## VPd3Pt in Cmcm
r2SCAN results
DOS at the Fermi level: 0.86 per eV per atom

## Ag2Te2Se in P-1
r²SCAN+rVV10 results
DOS at the Fermi level: 0.17 per eV per atom

## Ba5Pd2Bi in I4/mcm
r2SCAN results
DOS at the Fermi level: 0.85 per eV per atom

## YNi6Sn6 in Immm
r2SCAN results
DOS at the Fermi level: 0.38 per eV per atom